With r²SCAN, we obtain for Ga3AlBSb5 (space group R3m) (+3% biaxial strain in the (0001) plane) a DOS near E_F (about ±0.2 eV) of 0.051 states/eV per atom, an energy difference ΔE with respect to the unstrained lattice of 18.38 meV atom⁻¹ and a mean biaxial stress (tension positive) of 3.457 GPa.
Calculations on C6H5N2Cl (space group P-1) with r2SCAN+rVV10 yield a principal EFG component V_zz at the Cl site of 3.61 ×10²¹ V/m², a quadrupole asymmetry parameter for chlorine of 0.17, a Cl NQCC (absolute value) of 7.13 MHz and a maximum chlorine nuclear quadrupole resonance (NQR) frequency of 3.58 MHz.
Calculations on MgIn2Te4 (space group P-42m) with r2SCAN+rVV10 shifted to the HSE06 gap yield an ordinary refractive index at 589 nm of 3.20 and a refractive index along the c axis at 589 nm of 3.30.
With r²SCAN, we obtain for the (112) surface of AgBiCu2F8 (space group I422) (ending in F over F, F, F and AgBiCu2) an outward displacement of the outermost F atoms relative to the slab centre of -0.09 angstrom.
Calculations on RbBaCrO4 (space group Pnma) with r2SCAN+U yield a Ba NQCC (absolute value) of 62.1 MHz, a maximum barium nuclear quadrupole resonance (NQR) frequency of 33.4 MHz, a principal EFG component V_zz at the Cr site of 9.61 ×10²¹ V/m², a quadrupole asymmetry parameter for chromium of 0.15, a Cr NQCC (absolute value) of 34.9 MHz and a maximum chromium nuclear quadrupole resonance (NQR) frequency of 17.5 MHz.
With HSE06, we obtain for the (0 1 0) face of InGaAl3Sb5 (space group Cm) (film thickness 4.4 Å) a computed E_gap of 1.91 eV.
Calculations on Na2IrCuH6 (space group P-3m1) with r2SCAN shifted to the HSE06 gap yield an ordinary refractive index at 589 nm of 1.89 and a refractive index along the c axis at 589 nm of 2.29.
With r²SCAN, we obtain for Mg8PdIn2 (space group Immm) a free-carrier plasma energy without interband screening of 5.54 eV, a smallest eigenvalue of the unscreened plasma frequency tensor of 5.32 eV, an energy of the lowest-lying plasmon of 11.37 eV, a −ε′/ε″ (633 nm) of 0.68, a solar absorptivity of the opaque material of 27 % and a T_lum (film thickness 10 nm) of 14 %.
With vdW-DF2, we obtain for GaAlTe3 (space group Cmc21) a V/N of 33.5 Å³/atom.
Calculations on NiRh5Zn4 (space group P4/mmm) with r²SCAN yield a real part ε_1 of the complex permittivity for 633 nm light of -3.7 and an imaginary part of the dielectric constant at a wavelength of 633 nm of 17.
Calculations on LaAgSn2Te4 (space group P2/m) with r2SCAN+rVV10 shifted to the HSE06 gap yield a computed absorption onset energy minus bandgap of 0.53 eV, an energy at which direct absorption first reaches 10 per micrometre of 1.72 eV, a direct optical absorption coefficient α at λ = 589 nm of 37 per μm and a maximum theoretical PV efficiency for a 0.5-micrometer-thick absorber (direct absorption only) of 15.8 %.
With HSE06 with spin–orbit coupling, we obtain for holes in SnGeS2 (space group Pmc21) a thermoelectric power (TEP) at 600 K with doping of 1e+18 per cubic centimetre of 529 uV/K, a thermoelectric power (TEP) at 600 K with doping of 1e+19 per cubic centimetre of 335 uV/K, a thermoelectric power (TEP) at 600 K with doping of 1e+20 per cubic centimetre of 178 uV/K and a thermoelectric power (TEP) at 600 K with doping of 1e+21 per cubic centimetre of 105 uV/K.
Calculations on N on O's site in Sc3GaO6 (space group R-3) (site 18f at 0.03 0.21 0.4) with r2SCAN with HSE06 band edges yield an E_ZPL (electron capture, initial charge 0) of 4.03 eV.
Calculations on nickel monoaluminide (110) (Pm-3m)/barium peroxide (001) (I4/mmm) with r2SCAN+rVV10 (remark: this method failed a lab check: work of separation) yield a work of separation per unit area of 4.02 J m⁻².
With r²SCAN, we obtain for CsRb2PuF6 (space group P21/c) a C46 of 0.5 GPa.
With r²SCAN, we obtain for Ca2Pt3AlGe4 (space group P-4m2) a free-carrier plasma energy without interband screening of 5.05 eV, a smallest eigenvalue of the unscreened plasma frequency tensor of 4.01 eV, an energy of the lowest-lying plasmon of 15.41 eV, a −ε′/ε″ (633 nm) of 0.39, a solar absorptivity of the opaque material of 41 % and a T_lum (film thickness 10 nm) of 42 %.
Calculations on YGe (001) (Cmcm) deposited on potassium chloride (100) (Fm-3m) with r2SCAN+rVV10 with HSE06 band edges (remark: this method failed a lab check: a barrier's change between two metals on one substrate) yield an n-type barrier height of 1.07 eV and a p-type barrier height of 5.53 eV.
Calculations on Ba2YMoO6 (space group I4/mmm) with HSE06 yield a computed E_gap of 1.19 eV.
With r²SCAN, we obtain for Na2CdGeF8 (space group Cmmm) a V/N of 13.6 Å³/atom.
Calculations on La2Cu3Si5 (space group Ibam) with r²SCAN yield a product of resistivity and electron mean free path along the least favourable axis of 41.3 ×10⁻¹⁶ Ω m².
With HSE06, we obtain for an iron atom occupying a silicon site (Fe_{Si}) in Na2Si2O5 glass (mean value for the sites sampled) (remark: this method failed its lab check; a learned potential made the glass; HSE06 spreads holes too much in silica) a defect U_eff, charge state -1 of 2.67 eV.
With r2SCAN+rVV10, we obtain for Y6GeBi2Te3 (space group C2/m) a Bi NQCC (absolute value) of 38.0 MHz and a maximum bismuth nuclear quadrupole resonance (NQR) frequency of 6.19 MHz.
Calculations on Ta2NbPt8 (space group C2/m) with r²SCAN yield a computed E_gap of 0.00 eV.
Calculations on holes in LuCuO2 (space group P63/mmc) with HSE06 with spin–orbit coupling yield a thermoelectric power (TEP) at 900 K with doping of 1e+18 per cubic centimetre of 868 uV/K, a thermoelectric power (TEP) at 900 K with doping of 1e+19 per cubic centimetre of 670 uV/K, a thermoelectric power (TEP) at 900 K with doping of 1e+20 per cubic centimetre of 472 uV/K and a thermoelectric power (TEP) at 900 K with doping of 1e+21 per cubic centimetre of 272 uV/K.